First-principles data

SCAN+rVV10 predicts that Ba2O4Pd (No. 65) has a volume of the unit cell (Z = 2) of 268.8 Å³.

vdW-DF3-opt2 predicts that B6Gd (No. 221) has a volume of the conventional unit cell (Z = 1) of 68.81 Å³.

r2SCAN meta-GGA gives InMg2O4 (No. 1) a cell volume V (77 atoms) of 873.9 Å³ and a volume per atom of 11.35 Å³.

DFT-LDA predicts that AsAu3BiNa2Rb (No. 160) has a conventional cell volume (hexagonal axes, Z = 3) of 579.1 Å³ and a volume per atom of 24.13 Å³.

PET-OMat-S (machine-learned potential) predicts that AlB2-type B2Ta (No. 191) has a unit cell volume (Z = 1) of 27.65 Å³ and a volume per atom of 9.215 Å³.

PBE+D3(BJ) gives HfS2 (Pa-3) a conventional cell volume of 243.2 Å³, a number of atoms in the cell of 12 and a volume per atom of 20.27 Å³.

HSE06 hybrid DFT gives Ge4Li2O9 (No. 29) a cell volume of 691.7 Å³ and a number of formula units Z of 4.

rigid-ion Morse (force field) gives Ba2O6TiZr (No. 99) (remark: doubtful) a volume of the conventional unit cell of 137.7 Å³, a number of atoms in the cell of 10 and a volume per atom of 13.77 Å³.

rVV10 gives CHgP2 (No. 14) a cell volume of 377.9 Å³, a number of atoms in the cell of 16 and a volume per atom of 23.62 Å³.

mBEEF gives BaPdSi2Sn (No. 107) a conventional cell volume of 221.7 Å³ and a number of atoms in the cell of 10.

r2SCAN meta-GGA gives zinc-blende HgSe (No. 216) a volume of the conventional unit cell of 237.5 Å³ and a number of formula units Z of 4.

PET-MAD-S 1.6+D3(BJ) (machine-learned potential) gives Hf3SSe7Zr (No. 8) a cell volume (24 atoms) of 598.2 Å³.

r2SCAN meta-GGA gives S8Ta5 (No. 194) a cell volume V (Z = 2) of 479.4 Å³ and a volume per atom of 18.44 Å³.

r2SCAN meta-GGA gives Ag3C5CaN5 (No. 6) a unit cell volume of 299.7 Å³ and a number of formula units Z of 1.

GGA-PBEsol predicts that half-Heusler MgNiSb (No. 216) has a unit cell volume (12 atoms) of 217.4 Å³.

r²SCAN+D3(BJ) predicts that Ag3Bi2Ca3P (No. 174) has a volume of the conventional unit cell of 211.8 Å³ and a number of atoms in the cell of 9.